Calculated properties

formula; symmetry; method; result
Y5Co2Pt; I4/mcm; r2SCAN; "electric field gradient (EFG) Vzz at cobalt nuclei 4.96 ×10²¹ V/m²; EFG asymmetry parameter η at the Co site 0.53; magnitude of CQ(Co) 50.3 MHz; max. NQR freq. (Co) 10.5 MHz"
weberite-type Pr3NbO7; -; r2SCAN; "electric field gradient (EFG) Vzz at niobium nuclei 5.94 ×10²¹ V/m²; EFG asymmetry parameter η at the Nb site 0.49; magnitude of CQ(Nb) 46.0 MHz; max. NQR freq. (Nb) 7.51 MHz"
RaCuP2O7; P-1; r2SCAN+U; "electric field gradient (EFG) Vzz at radium nuclei -18.5 ×10²¹ V/m²; EFG asymmetry parameter η at the Ra site 0.26; electric field gradient (EFG) Vzz at copper nuclei -18.3 ×10²¹ V/m²; EFG asymmetry parameter η at the Cu site 0.06; magnitude of CQ(Cu) 97.4 MHz; max. NQR freq. (Cu) 48.7 MHz"
La2Au2Ga; P4/mbm; r2SCAN; "electric field gradient (EFG) Vzz at lanthanum nuclei 2.38 ×10²¹ V/m²; magnitude of CQ(La) 11.9 MHz; max. NQR freq. (La) 2.50 MHz; electric field gradient (EFG) Vzz at gallium nuclei 2.02 ×10²¹ V/m²; EFG asymmetry parameter η at the Ga site 0.00"
Sr2YAlS5; Cmc21; r2SCAN; "electric field gradient (EFG) Vzz at yttrium nuclei 1.08 ×10²¹ V/m²; EFG asymmetry parameter η at the Y site 0.72; electric field gradient (EFG) Vzz at aluminum nuclei -1.71 ×10²¹ V/m²; EFG asymmetry parameter η at the Al site 0.65; magnitude of CQ(Al) 6.07 MHz; max. NQR freq. (Al) 1.70 MHz"
CuAs7PS7Br; P21/c; r2SCAN+rVV10; "electric field gradient (EFG) Vzz at copper nuclei 1.39 ×10²¹ V/m²; EFG asymmetry parameter η at the Cu site 0.60; magnitude of CQ(Cu) 7.39 MHz; max. NQR freq. (Cu) 3.91 MHz; electric field gradient (EFG) Vzz at phosphorus nuclei -10.8 ×10²¹ V/m²; EFG asymmetry parameter η at the P site 0.02"
VCrIr6; P-6m2; r2SCAN; "electric field gradient (EFG) Vzz at vanadium nuclei -1.50 ×10²¹ V/m²; EFG asymmetry parameter η at the V site 0.00; magnitude of CQ(V) 1.89 MHz; max. NQR freq. (V) 0.405 MHz; electric field gradient (EFG) Vzz at chromium nuclei -0.82 ×10²¹ V/m²; EFG asymmetry parameter η at the Cr site 0.00"
C13H12Cl2N4OS; P-1; r2SCAN+rVV10; "electric field gradient (EFG) Vzz at oxygen nuclei -16.4 ×10²¹ V/m²; EFG asymmetry parameter η at the O site 0.95; magnitude of CQ(O) 10.1 MHz; max. NQR freq. (O) 2.70 MHz; electric field gradient (EFG) Vzz at sulfur nuclei -25.0 ×10²¹ V/m²; EFG asymmetry parameter η at the S site 0.67"
Na2TbWO4(PO4); Ibca; r2SCAN; "electric field gradient (EFG) Vzz at phosphorus nuclei 1.37 ×10²¹ V/m²; EFG asymmetry parameter η at the P site 0.12"
C22H28N2NiO10; P-1; r2SCAN+rVV10; "electric field gradient (EFG) Vzz at nitrogen nuclei -6.87 ×10²¹ V/m²; EFG asymmetry parameter η at the N site 0.13; magnitude of CQ(N) 3.40 MHz; max. NQR freq. (N) 2.66 MHz; electric field gradient (EFG) Vzz at nickel nuclei -2.89 ×10²¹ V/m²; EFG asymmetry parameter η at the Ni site 0.17"
La5Pb3As; P63/mcm; r2SCAN; "electric field gradient (EFG) Vzz at lead nuclei 24.0 ×10²¹ V/m²; EFG asymmetry parameter η at the Pb site 0.01; electric field gradient (EFG) Vzz at arsenic nuclei -2.46 ×10²¹ V/m²; EFG asymmetry parameter η at the As site 0.00; magnitude of CQ(As) 18.5 MHz; max. NQR freq. (As) 9.24 MHz"
ordered CaGa0.8Al0.2; P4/mmm; r2SCAN; electric field gradient (EFG) Vzz at aluminum nuclei 0.01 ×10²¹ V/m²
BaFeRhAs2; I-4m2; r2SCAN; "electric field gradient (EFG) Vzz at rhodium nuclei 2.48 ×10²¹ V/m²; EFG asymmetry parameter η at the Rh site 0.44; electric field gradient (EFG) Vzz at arsenic nuclei -3.99 ×10²¹ V/m²; EFG asymmetry parameter η at the As site 0.56; magnitude of CQ(As) 30.0 MHz; max. NQR freq. (As) 15.8 MHz"
Na3AgHf2Se6; C2/m; r2SCAN; "electric field gradient (EFG) Vzz at silver nuclei 2.20 ×10²¹ V/m²; EFG asymmetry parameter η at the Ag site 0.21; electric field gradient (EFG) Vzz at hafnium nuclei -2.71 ×10²¹ V/m²; EFG asymmetry parameter η at the Hf site 0.30; magnitude of CQ(Hf) 221 MHz; max. NQR freq. (Hf) 46.9 MHz"
Y2CoNiZn; Imm2; r2SCAN; "electric field gradient (EFG) Vzz at yttrium nuclei 4.74 ×10²¹ V/m²; EFG asymmetry parameter η at the Y site 0.59; electric field gradient (EFG) Vzz at cobalt nuclei -1.46 ×10²¹ V/m²; EFG asymmetry parameter η at the Co site 0.80; magnitude of CQ(Co) 14.9 MHz; max. NQR freq. (Co) 2.97 MHz"
RuRh2Pt; P4/mmm; r2SCAN; "electric field gradient (EFG) Vzz at ruthenium nuclei -1.74 ×10²¹ V/m²; EFG asymmetry parameter η at the Ru site 0.00; magnitude of CQ(Ru) 19.4 MHz; max. NQR freq. (Ru) 5.82 MHz; electric field gradient (EFG) Vzz at rhodium nuclei 0.27 ×10²¹ V/m²; EFG asymmetry parameter η at the Rh site 0.00"
Na3Ag3HgF8; R-3m; r2SCAN; "electric field gradient (EFG) Vzz at sodium nuclei -0.23 ×10²¹ V/m²; magnitude of CQ(Na) 0.572 MHz; max. NQR freq. (Na) 0.286 MHz; electric field gradient (EFG) Vzz at silver nuclei 2.31 ×10²¹ V/m²; EFG asymmetry parameter η at the Ag site 0.96"
ZrTaS4; C2/m; r2SCAN+rVV10; "electric field gradient (EFG) Vzz at zirconium nuclei -3.40 ×10²¹ V/m²; EFG asymmetry parameter η at the Zr site 0.43; magnitude of CQ(Zr) 14.5 MHz; max. NQR freq. (Zr) 4.19 MHz; electric field gradient (EFG) Vzz at tantalum nuclei -12.8 ×10²¹ V/m²; EFG asymmetry parameter η at the Ta site 0.53"
ordered Cs0.5Rb0.5HgCl3; C2/c; r2SCAN+rVV10; "electric field gradient (EFG) Vzz at cesium nuclei 7.63 ×10²¹ V/m²; EFG asymmetry parameter η at the Cs site 0.85; magnitude of CQ(Cs) 0.633 MHz; max. NQR freq. (Cs) 0.125 MHz; EFG asymmetry parameter η at the Rb site 1"
SmRuSi; P4/nmm; r2SCAN; "electric field gradient (EFG) Vzz at ruthenium nuclei 5.71 ×10²¹ V/m²; EFG asymmetry parameter η at the Ru site 0.00; magnitude of CQ(Ru) 63.5 MHz; max. NQR freq. (Ru) 19.0 MHz; electric field gradient (EFG) Vzz at silicon nuclei 0.12 ×10²¹ V/m²; EFG asymmetry parameter η at the Si site 0.00"
Re2SbO6; C2/c; r2SCAN; "electric field gradient (EFG) Vzz at rhenium nuclei -7.20 ×10²¹ V/m²; EFG asymmetry parameter η at the Re site 0.55; magnitude of CQ(Re) 338 MHz; max. NQR freq. (Re) 96.3 MHz; electric field gradient (EFG) Vzz at antimony nuclei -34.1 ×10²¹ V/m²; EFG asymmetry parameter η at the Sb site 0.26"
La12Ni6Te; Im-3; r2SCAN; "electric field gradient (EFG) Vzz at lanthanum nuclei -7.23 ×10²¹ V/m²; EFG asymmetry parameter η at the La site 0.36; magnitude of CQ(La) 36.0 MHz; max. NQR freq. (La) 7.61 MHz; electric field gradient (EFG) Vzz at nickel nuclei 7.31 ×10²¹ V/m²; EFG asymmetry parameter η at the Ni site 0.46"
CsRbPuO3; C2/c; r2SCAN+U; "electric field gradient (EFG) Vzz at cesium nuclei 13.0 ×10²¹ V/m²; EFG asymmetry parameter η at the Cs site 0.16; magnitude of CQ(Cs) 1.08 MHz; max. NQR freq. (Cs) 0.231 MHz; electric field gradient (EFG) Vzz at rubidium nuclei -5.66 ×10²¹ V/m²; EFG asymmetry parameter η at the Rb site 0.05"
α-WO3; P4/nmm; r2SCAN; "electric field gradient (EFG) Vzz at tungsten nuclei 23.7 ×10²¹ V/m²; EFG asymmetry parameter η at the W site 0.00"
ScZrCoGe2; C2/m; r2SCAN; "electric field gradient (EFG) Vzz at scandium nuclei -0.74 ×10²¹ V/m²; EFG asymmetry parameter η at the Sc site 0.36; magnitude of CQ(Sc) 3.95 MHz; max. NQR freq. (Sc) 0.836 MHz; electric field gradient (EFG) Vzz at zirconium nuclei 4.93 ×10²¹ V/m²; EFG asymmetry parameter η at the Zr site 0.76"
ZnGa2Al2; Ibam; r2SCAN; "electric field gradient (EFG) Vzz at zinc nuclei 5.01 ×10²¹ V/m²; EFG asymmetry parameter η at the Zn site 0.74; magnitude of CQ(Zn) 14.8 MHz; max. NQR freq. (Zn) 4.09 MHz; electric field gradient (EFG) Vzz at gallium nuclei -4.70 ×10²¹ V/m²; EFG asymmetry parameter η at the Ga site 0.07"
HfCu4Si2; P42/mnm; r2SCAN; "electric field gradient (EFG) Vzz at hafnium nuclei 5.41 ×10²¹ V/m²; EFG asymmetry parameter η at the Hf site 0.57; magnitude of CQ(Hf) 441 MHz; max. NQR freq. (Hf) 91.3 MHz; electric field gradient (EFG) Vzz at copper nuclei -1.07 ×10²¹ V/m²; EFG asymmetry parameter η at the Cu site 0.16"
K3Bi2PaO9; P-3m1; r2SCAN; "electric field gradient (EFG) Vzz at bismuth nuclei 1.65 ×10²¹ V/m²; EFG asymmetry parameter η at the Bi site 0.00; magnitude of CQ(Bi) 16.8 MHz; max. NQR freq. (Bi) 2.80 MHz"
SrMnPdAs2; I-4m2; r2SCAN; "electric field gradient (EFG) Vzz at strontium nuclei -0.66 ×10²¹ V/m²; EFG asymmetry parameter η at the Sr site 0.00; magnitude of CQ(Sr) 4.84 MHz; max. NQR freq. (Sr) 0.806 MHz; electric field gradient (EFG) Vzz at manganese nuclei -1.74 ×10²¹ V/m²; EFG asymmetry parameter η at the Mn site 0.97"
CsAgAsSe3; C2/m; r2SCAN+rVV10; "electric field gradient (EFG) Vzz at cesium nuclei 4.48 ×10²¹ V/m²; EFG asymmetry parameter η at the Cs site 0.24; magnitude of CQ(Cs) 0.372 MHz; max. NQR freq. (Cs) 0.079 MHz; electric field gradient (EFG) Vzz at silver nuclei -19.2 ×10²¹ V/m²; EFG asymmetry parameter η at the Ag site 0.26"
Ba2Mg3In5; P-4m2; r2SCAN; "electric field gradient (EFG) Vzz at barium nuclei 4.66 ×10²¹ V/m²; EFG asymmetry parameter η at the Ba site 0.61; magnitude of CQ(Ba) 26.6 MHz; max. NQR freq. (Ba) 14.1 MHz"
ScHfNi10; Pmmm; r2SCAN; "electric field gradient (EFG) Vzz at scandium nuclei 4.12 ×10²¹ V/m²; EFG asymmetry parameter η at the Sc site 0.04; magnitude of CQ(Sc) 21.9 MHz; max. NQR freq. (Sc) 4.70 MHz; electric field gradient (EFG) Vzz at hafnium nuclei 25.2 ×10²¹ V/m²; EFG asymmetry parameter η at the Hf site 0.05"